Simulation summary

C22H24N4O10 (P-1, #2) was studied in r²SCAN+rVV10, where its carbon 2p occupation number per atom equals 2.6, its occupied C 2p band center relative to the valence band maximum equals -5.25 eV, its hydrogen 1s occupation number per atom equals 0.6, its occupied H 1s band center relative to the valence band maximum equals -5.60 eV, its oxygen 2p occupation number per atom equals 4.7 and its occupied O 2p band center relative to the valence band maximum equals -3.88 eV. the indium vanadium selenide InVSe2 (Cm, #8) was studied in r²SCAN+rVV10, where its indium 5s occupation number per atom equals 1.6, its occupied In 5s band center relative to the valence band maximum equals -4.01 eV, its indium 5p occupation number per atom equals 1.3, its vanadium 3d occupation number per atom equals 3.7, its occupied V 3d band center relative to the valence band maximum equals -1.88 eV and its selenium 4p occupation number per atom equals 4.6. the yttrium scandium tantalum germanide YScTa2Ge2 (P4mm, #99) was studied in DFT (r2SCAN), where its yttrium 4d occupation number per atom equals 2.1, its occupied Y 4d band centre relative to EF equals -2.15 eV, its scandium 3d occupation number per atom equals 1.8, its occupied Sc 3d band centre relative to EF equals -1.62 eV, its tantalum 5d occupation number per atom equals 4.1 and its occupied Ta 5d band centre relative to EF equals -2.11 eV. CaCu4Al2 intermetallic (I4/mmm, #139) was studied in DFT (r2SCAN), where its copper 3d occupation number per atom equals 9.8, its occupied Cu 3d band centre relative to EF equals -3.34 eV, its aluminum 3p occupation number per atom equals 2.9 and its occupied Al 3p band centre relative to EF equals -3.53 eV. Ba5Si2Te (I4/mcm) was studied in DFT (r2SCAN), where its barium 5p occupation number per atom equals 6.0, its occupied Ba 5p band centre relative to EF equals -14.66 eV, its silicon 3p occupation number per atom equals 4.0, its occupied Si 3p band centre relative to EF equals -1.78 eV, its tellurium 5s occupation number per atom equals 1.9 and its occupied Te 5s band centre relative to EF equals -12.08 eV. Within DFT (r2SCAN), Rh2VIn intermetallic (P4/mmm, #123) is found to have a rhodium 4d occupation number per atom of 8.3, an occupied Rh 4d band centre relative to EF of -2.94 eV, a vanadium 3d occupation number per atom of 3.7, an occupied V 3d band centre relative to EF of -2.37 eV, an indium 5s occupation number per atom of 1.0 and an occupied In 5s band centre relative to EF of -6.86 eV. Within DFT (r2SCAN), the platinum aluminum silicide PtAlSi (F-43m, #216) is found to have a platinum 5d occupation number per atom of 9.0, an occupied Pt 5d band centre relative to EF of -4.76 eV, an aluminum 3p occupation number per atom of 2.0, an occupied Al 3p band centre relative to EF of -4.57 eV, a silicon 3p occupation number per atom of 2.8 and an occupied Si 3p band centre relative to EF of -4.07 eV. KNaFe2I8 (C2/m) was studied in r²SCAN+U+rVV10, where its potassium 3p occupation number per atom equals 6.0, its occupied K 3p band center relative to the valence band maximum equals -13.09 eV, its iron 3d occupation number per atom equals 6.1, its occupied Fe 3d band center relative to the valence band maximum equals -5.57 eV, its iodine 5p occupation number per atom equals 5.5 and its occupied I 5p band center relative to the valence band maximum equals -1.40 eV. CuIn2GeO6 (P1) was studied in r²SCAN+U, where its germanium 4s occupation number per atom equals 0.6, its occupied Ge 4s band center relative to the valence band maximum equals -7.57 eV, its germanium 4p occupation number per atom equals 0.9, its occupied Ge 4p band center relative to the valence band maximum equals -4.47 eV, its oxygen 2p occupation number per atom equals 5.0 and its occupied O 2p band center relative to the valence band maximum equals -2.58 eV. Within r²SCAN+rVV10, C2H5IN6PbS (P21/c, #14) is found to have a nitrogen 2p occupation number per atom of 3.6, an occupied N 2p band center relative to the valence band maximum of -5.96 eV, a hydrogen 1s occupation number per atom of 0.5, an occupied H 1s band center relative to the valence band maximum of -8.05 eV, a sulfur 3p occupation number per atom of 4.3 and an occupied S 3p band center relative to the valence band maximum of -2.17 eV. ThTe2Cl2 (C2/m, #12) was studied in r²SCAN+rVV10, where its thorium 6d occupation number per atom equals 2.3, its thorium 5f occupation number per atom equals 0.6, its occupied Th 5f band centre relative to EF equals -2.74 eV, its tellurium 5s occupation number per atom equals 1.8, its occupied Te 5s band centre relative to EF equals -10.88 eV and its tellurium 5p occupation number per atom equals 4.2. Cu3Au-type InMg3 was studied in DFT (r2SCAN), where its indium 5s occupation number per atom equals 1.7, its occupied In 5s band centre relative to EF equals -5.62 eV, its indium 5p occupation number per atom equals 3.6 and its occupied In 5p band centre relative to EF equals -2.48 eV. AgAl7 intermetallic (P-1, #2) was studied in DFT (r2SCAN), where its silver 4d occupation number per atom equals 9.7, its occupied Ag 4d band centre relative to EF equals -6.11 eV, its aluminum 3p occupation number per atom equals 2.1 and its occupied Al 3p band centre relative to EF equals -4.50 eV. La4GeBi2Se (P2/m, #10) was studied in r²SCAN+rVV10, where its lanthanum 5d occupation number per atom equals 2.0, its lanthanum 4f occupation number per atom equals 0.1, its occupied La 4f band centre relative to EF equals -1.30 eV, its germanium 4s occupation number per atom equals 1.4, its occupied Ge 4s band centre relative to EF equals -7.29 eV and its germanium 4p occupation number per atom equals 3.1. Within r²SCAN+rVV10, Sr2HgSb2 (Cmc21) is found to have a mercury 5d occupation number per atom of 9.9, an occupied Hg 5d band center relative to the valence band maximum of -7.42 eV, an antimony 5s occupation number per atom of 1.8, an occupied Sb 5s band center relative to the valence band maximum of -8.95 eV, an antimony 5p occupation number per atom of 4.7 and an occupied Sb 5p band center relative to the valence band maximum of -1.77 eV. Within DFT (r2SCAN), LiLaOTe (P4/nmm) is found to have a lanthanum 5d occupation number per atom of 1.3, an occupied La 5d band center relative to the valence band maximum of -3.14 eV, a lanthanum 4f occupation number per atom of 0.2, an occupied La 4f band center relative to the valence band maximum of -2.36 eV, an oxygen 2p occupation number per atom of 4.7 and an occupied O 2p band center relative to the valence band maximum of -3.06 eV. Within DFT (r2SCAN), La3AgAu3 intermetallic (Imm2, #44) is found to have a gold 5d occupation number per atom of 9.5 and an occupied Au 5d band centre relative to EF of -5.00 eV. Ti4La2LiNaO12 (P1, #1) was studied in DFT (r2SCAN), where its oxygen 2p occupation number per atom equals 4.9 and its occupied O 2p band center relative to the valence band maximum equals -2.24 eV. Sr8Ga2Sn (C2/m) was studied in DFT (r2SCAN), where its gallium 4s occupation number per atom equals 1.7, its occupied Ga 4s band centre relative to EF equals -5.68 eV, its gallium 4p occupation number per atom equals 3.7, its occupied Ga 4p band centre relative to EF equals -1.00 eV, its tin 5s occupation number per atom equals 1.7 and its occupied Sn 5s band centre relative to EF equals -7.03 eV. Mn5Pd6In intermetallic (P2/m, #10) was studied in DFT (r2SCAN), where its manganese 3d occupation number per atom equals 5.4, its occupied Mn 3d band centre relative to EF equals -3.94 eV, its palladium 4d occupation number per atom equals 9.4, its occupied Pd 4d band centre relative to EF equals -3.77 eV, its indium 5s occupation number per atom equals 1.2 and its occupied In 5s band centre relative to EF equals -6.78 eV. Within r²SCAN+rVV10, the calcium bismuth antimonide Ca3Bi2Sb (P63/mcm, #193) is found to have a bismuth 6s occupation number per atom of 1.8, an occupied Bi 6s band centre relative to EF of -10.33 eV, a bismuth 6p occupation number per atom of 4.4, an occupied Bi 6p band centre relative to EF of -1.71 eV, an antimony 5s occupation number per atom of 1.8 and an occupied Sb 5s band centre relative to EF of -8.75 eV. Within DFT (r2SCAN), Sc6Pt5Zn (Immm) is found to have a scandium 3d occupation number per atom of 1.9, an occupied Sc 3d band centre relative to EF of -2.77 eV, a platinum 5d occupation number per atom of 9.0, an occupied Pt 5d band centre relative to EF of -3.80 eV, a zinc 3d occupation number per atom of 9.9 and an occupied Zn 3d band centre relative to EF of -7.48 eV. Within DFT (r2SCAN), the titanium niobium aluminum boride Ti2NbAlB8 (P6/mmm, #191) is found to have a boron 2p occupation number per atom of 2.6 and an occupied B 2p band centre relative to EF of -5.67 eV. the manganese rhodium arsenide Mn5Rh6As (Immm, #71) was studied in DFT (r2SCAN), where its manganese 3d occupation number per atom equals 5.5, its occupied Mn 3d band centre relative to EF equals -2.61 eV, its rhodium 4d occupation number per atom equals 8.4, its occupied Rh 4d band centre relative to EF equals -2.60 eV, its arsenic 4s occupation number per atom equals 1.6 and its occupied As 4s band centre relative to EF equals -12.41 eV. Ni2Cu intermetallic (Immm, #71) was studied in DFT (r2SCAN), where its nickel 3d occupation number per atom equals 8.8, its occupied Ni 3d band centre relative to EF equals -2.07 eV, its copper 3d occupation number per atom equals 9.7 and its occupied Cu 3d band centre relative to EF equals -3.12 eV. the barium mercury chromium oxide Ba2HgCrO6 (P-1, #2) was studied in DFT (r2SCAN), where its barium 5p occupation number per atom equals 5.9, its occupied Ba 5p band center relative to the valence band maximum equals -10.89 eV, its mercury 5d occupation number per atom equals 9.6, its occupied Hg 5d band center relative to the valence band maximum equals -5.85 eV, its chromium 3d occupation number per atom equals 3.9 and its occupied Cr 3d band center relative to the valence band maximum equals -4.96 eV. Hf2MnZn intermetallic (P4/mmm, #123) was studied in DFT (r2SCAN), where its hafnium 5d occupation number per atom equals 3.3, its occupied Hf 5d band centre relative to EF equals -2.07 eV, its manganese 3d occupation number per atom equals 6.0, its occupied Mn 3d band centre relative to EF equals -1.37 eV, its zinc 3d occupation number per atom equals 9.9 and its occupied Zn 3d band centre relative to EF equals -7.28 eV. CrGeON (P4/nmm) was studied in r²SCAN+rVV10, where its chromium 3d occupation number per atom equals 4.5, its occupied Cr 3d band centre relative to EF equals -3.04 eV, its germanium 4s occupation number per atom equals 1.6, its occupied Ge 4s band centre relative to EF equals -6.83 eV, its germanium 4p occupation number per atom equals 1.3 and its occupied Ge 4p band centre relative to EF equals -5.07 eV. SrPd2In4 intermetallic (Pnma, #62) was studied in DFT (r2SCAN), where its palladium 4d occupation number per atom equals 9.4, its occupied Pd 4d band centre relative to EF equals -3.12 eV, its indium 5s occupation number per atom equals 1.2, its occupied In 5s band centre relative to EF equals -5.46 eV, its indium 5p occupation number per atom equals 2.1 and its occupied In 5p band centre relative to EF equals -2.75 eV. Within DFT (r2SCAN), VPd3Au12 (P4/mmm) is found to have a vanadium 3d occupation number per atom of 3.8, an occupied V 3d band centre relative to EF of -1.35 eV, a palladium 4d occupation number per atom of 9.5, an occupied Pd 4d band centre relative to EF of -2.02 eV, a gold 5d occupation number per atom of 9.7 and an occupied Au 5d band centre relative to EF of -4.30 eV. Y10Ge3Te3 (P-62m, #189) was studied in DFT (r2SCAN), where its tellurium 5s occupation number per atom equals 1.6, its occupied Te 5s band centre relative to EF equals -12.94 eV, its tellurium 5p occupation number per atom equals 4.3 and its occupied Te 5p band centre relative to EF equals -4.79 eV. the thallium barium plutonium fluoride TlBa2PuF8 (I-4m2, #119) was studied in r²SCAN+U, where its thallium 6s occupation number per atom equals 1.9, its occupied Tl 6s band center relative to the valence band maximum equals -3.97 eV, its thallium 6p occupation number per atom equals 0.4, its occupied Tl 6p band center relative to the valence band maximum equals -5.25 eV, its barium 5p occupation number per atom equals 5.9 and its occupied Ba 5p band center relative to the valence band maximum equals -12.24 eV.